First-principles data

Calculations on Zn3ScN3 (Pnma) with DFT-r2SCAN yield a conventional cell volume of 326.2 Å³, a number of formula units Z of 4 and a volume per atom of 11.65 Å³.

Calculations on PbSiC2 (P3m1) with PET-OMat-S (machine-learned potential) yield a conventional cell volume (8 atoms) of 115.4 Å³.

Calculations on C2H4Bi4 (Cc) with rVV10 yield a conventional cell volume of 851.1 Å³ and a number of formula units Z of 4.

With PET-OMat-S (machine-learned potential), we obtain for AlP (P42/mnm) a conventional cell volume (Z = 4) of 174.8 Å³ and a volume per atom of 21.85 Å³.